{"formula": "rhombohedral DyOF", "sg": "#166", "case": "hole transport", "xc": "r²SCAN + SOC", "900 K Seebeck coefficient when doped to 1e+18 carriers per cubic centimeter [μV/K]": 813, "900 K Seebeck coefficient when doped to 1e+19 carriers per cubic centimeter [μV/K]": 615, "900 K Seebeck coefficient when doped to 1e+20 carriers per cubic centimeter [μV/K]": 416, "900 K Seebeck coefficient when doped to 1e+21 carriers per cubic centimeter [μV/K]": 218}
{"formula": "orthorhombic Cs2Te5", "sg": "#63", "case": "mobile electrons", "xc": "r²SCAN + SOC", "remark": "The undoped crystal's own electrons and holes change the coefficient by 10 μV/K or more up to 10¹⁸ per cm³ at 600 K and up to 10¹⁹ at 900 K, and the second set's often at heavier doping and lower temperature too. Those values hang on the gap, and on giving electrons and holes the same relaxation time. r2SCAN usually makes a gap too narrow. HSE06 gives these bands a gap of 0.83 eV", "900 K Seebeck coefficient when doped to 1e+18 carriers per cubic centimeter [μV/K]": -217, "900 K Seebeck coefficient when doped to 1e+19 carriers per cubic centimeter [μV/K]": -362, "900 K Seebeck coefficient when doped to 1e+20 carriers per cubic centimeter [μV/K]": -248, "900 K Seebeck coefficient when doped to 1e+21 carriers per cubic centimeter [μV/K]": -91}
{"formula": "Bi3ScS6", "sg": "R-3", "case": "holes", "xc": "r²SCAN + SOC", "remark": "The undoped crystal's own electrons and holes change the coefficient by 10 μV/K or more up to 10¹⁸ per cm³ at 900 K, and the second set's often at heavier doping and lower temperature too. Those values hang on the gap, and on giving electrons and holes the same relaxation time. r2SCAN usually makes a gap too narrow. HSE06 gives these bands a gap of 1.78 eV", "900 K Seebeck coefficient when doped to 1e+18 carriers per cubic centimeter [μV/K]": 760, "900 K Seebeck coefficient when doped to 1e+19 carriers per cubic centimeter [μV/K]": 575, "900 K Seebeck coefficient when doped to 1e+20 carriers per cubic centimeter [μV/K]": 377, "900 K Seebeck coefficient when doped to 1e+21 carriers per cubic centimeter [μV/K]": 178}
{"formula": "tetragonal Cu2AlBSe4", "sg": "#82", "case": "hole transport", "xc": "r²SCAN + SOC", "900 K Seebeck coefficient when doped to 1e+18 carriers per cubic centimeter [μV/K]": 751, "900 K Seebeck coefficient when doped to 1e+19 carriers per cubic centimeter [μV/K]": 553, "900 K Seebeck coefficient when doped to 1e+20 carriers per cubic centimeter [μV/K]": 359, "900 K Seebeck coefficient when doped to 1e+21 carriers per cubic centimeter [μV/K]": 183}
{"formula": "rock-salt CsI", "case": "mobile electrons", "xc": "r²SCAN + SOC", "900 K Seebeck coefficient when doped to 1e+18 carriers per cubic centimeter [μV/K]": -579, "900 K Seebeck coefficient when doped to 1e+19 carriers per cubic centimeter [μV/K]": -386, "900 K Seebeck coefficient when doped to 1e+20 carriers per cubic centimeter [μV/K]": -224, "900 K Seebeck coefficient when doped to 1e+21 carriers per cubic centimeter [μV/K]": -110}
{"formula": "tetragonal Ag3Ga3SiSe8", "sg": "#81", "case": "mobile electrons", "xc": "r²SCAN + SOC", "900 K Seebeck coefficient when doped to 1e+18 carriers per cubic centimeter [μV/K]": -413, "900 K Seebeck coefficient when doped to 1e+19 carriers per cubic centimeter [μV/K]": -224, "900 K Seebeck coefficient when doped to 1e+20 carriers per cubic centimeter [μV/K]": -82}
{"formula": "rhombohedral Ga2S3", "sg": "#166", "case": "mobile electrons", "xc": "r²SCAN + SOC", "remark": "The undoped crystal's own electrons and holes change the coefficient by 10 μV/K or more up to 10¹⁸ per cm³ at 600 K and up to 10¹⁹ at 900 K, and the second set's often at heavier doping and lower temperature too. Those values hang on the gap, and on giving electrons and holes the same relaxation time. r2SCAN usually makes a gap too narrow", "900 K Seebeck coefficient when doped to 1e+18 carriers per cubic centimeter [μV/K]": -184, "900 K Seebeck coefficient when doped to 1e+19 carriers per cubic centimeter [μV/K]": -255, "900 K Seebeck coefficient when doped to 1e+20 carriers per cubic centimeter [μV/K]": -197, "900 K Seebeck coefficient when doped to 1e+21 carriers per cubic centimeter [μV/K]": -72}
{"formula": "monoclinic Mg2V2O7", "sg": "#15", "case": "mobile electrons", "xc": "r²SCAN + SOC", "900 K Seebeck coefficient when doped to 1e+18 carriers per cubic centimeter [μV/K]": -815, "900 K Seebeck coefficient when doped to 1e+19 carriers per cubic centimeter [μV/K]": -617, "900 K Seebeck coefficient when doped to 1e+20 carriers per cubic centimeter [μV/K]": -418, "900 K Seebeck coefficient when doped to 1e+21 carriers per cubic centimeter [μV/K]": -219}
{"formula": "SrGa2As2", "sg": "P2/m", "case": "holes", "xc": "HSE06 + SOC", "900 K Seebeck coefficient when doped to 1e+18 carriers per cubic centimeter [μV/K]": 486, "900 K Seebeck coefficient when doped to 1e+19 carriers per cubic centimeter [μV/K]": 349, "900 K Seebeck coefficient when doped to 1e+20 carriers per cubic centimeter [μV/K]": 161}
{"formula": "tetragonal BaAu2O4", "sg": "#88", "case": "mobile electrons", "xc": "HSE06 + SOC", "remark": "The electrons are so heavy that they may hop rather than move in bands, which the calculation assumes", "900 K Seebeck coefficient when doped to 1e+18 carriers per cubic centimeter [μV/K]": -807, "900 K Seebeck coefficient when doped to 1e+19 carriers per cubic centimeter [μV/K]": -608, "900 K Seebeck coefficient when doped to 1e+20 carriers per cubic centimeter [μV/K]": -410, "900 K Seebeck coefficient when doped to 1e+21 carriers per cubic centimeter [μV/K]": -211}
{"formula": "monoclinic ThTi2O6", "sg": "#15", "case": "mobile electrons", "xc": "HSE06 + SOC", "900 K Seebeck coefficient when doped to 1e+18 carriers per cubic centimeter [μV/K]": -850, "900 K Seebeck coefficient when doped to 1e+19 carriers per cubic centimeter [μV/K]": -652, "900 K Seebeck coefficient when doped to 1e+20 carriers per cubic centimeter [μV/K]": -454, "900 K Seebeck coefficient when doped to 1e+21 carriers per cubic centimeter [μV/K]": -256}
{"formula": "tetragonal Na4SnS4", "sg": "#114", "case": "hole transport", "xc": "HSE06 + SOC", "900 K Seebeck coefficient when doped to 1e+18 carriers per cubic centimeter [μV/K]": 762, "900 K Seebeck coefficient when doped to 1e+19 carriers per cubic centimeter [μV/K]": 564, "900 K Seebeck coefficient when doped to 1e+20 carriers per cubic centimeter [μV/K]": 367, "900 K Seebeck coefficient when doped to 1e+21 carriers per cubic centimeter [μV/K]": 181}
{"formula": "tetragonal Ag2InGaS4", "sg": "#82", "case": "hole transport", "xc": "r²SCAN + SOC", "remark": "The undoped crystal's own electrons and holes change the coefficient by 10 μV/K or more up to 10¹⁸ per cm³ at 900 K, and the second set's often at heavier doping and lower temperature too. Those values hang on the gap, and on giving electrons and holes the same relaxation time. r2SCAN usually makes a gap too narrow. HSE06 gives these bands a gap of 1.83 eV", "900 K Seebeck coefficient when doped to 1e+18 carriers per cubic centimeter [μV/K]": 739, "900 K Seebeck coefficient when doped to 1e+19 carriers per cubic centimeter [μV/K]": 567, "900 K Seebeck coefficient when doped to 1e+20 carriers per cubic centimeter [μV/K]": 370, "900 K Seebeck coefficient when doped to 1e+21 carriers per cubic centimeter [μV/K]": 186}
{"formula": "triclinic Sr(PF6)F", "sg": "#2", "case": "hole transport", "xc": "r²SCAN + SOC", "900 K Seebeck coefficient when doped to 1e+18 carriers per cubic centimeter [μV/K]": 793, "900 K Seebeck coefficient when doped to 1e+19 carriers per cubic centimeter [μV/K]": 595, "900 K Seebeck coefficient when doped to 1e+20 carriers per cubic centimeter [μV/K]": 397, "900 K Seebeck coefficient when doped to 1e+21 carriers per cubic centimeter [μV/K]": 201}
{"formula": "rhombohedral KLi6TaO6", "sg": "#166", "case": "mobile electrons", "xc": "r²SCAN + SOC", "900 K Seebeck coefficient when doped to 1e+18 carriers per cubic centimeter [μV/K]": -807, "900 K Seebeck coefficient when doped to 1e+19 carriers per cubic centimeter [μV/K]": -609, "900 K Seebeck coefficient when doped to 1e+20 carriers per cubic centimeter [μV/K]": -410, "900 K Seebeck coefficient when doped to 1e+21 carriers per cubic centimeter [μV/K]": -209}
{"formula": "orthorhombic RbPaF6", "sg": "#67", "case": "hole transport", "xc": "r²SCAN + SOC", "remark": "The holes are so heavy that they may hop rather than move in bands, which the calculation assumes", "900 K Seebeck coefficient when doped to 1e+18 carriers per cubic centimeter [μV/K]": 869, "900 K Seebeck coefficient when doped to 1e+19 carriers per cubic centimeter [μV/K]": 671, "900 K Seebeck coefficient when doped to 1e+20 carriers per cubic centimeter [μV/K]": 473, "900 K Seebeck coefficient when doped to 1e+21 carriers per cubic centimeter [μV/K]": 275}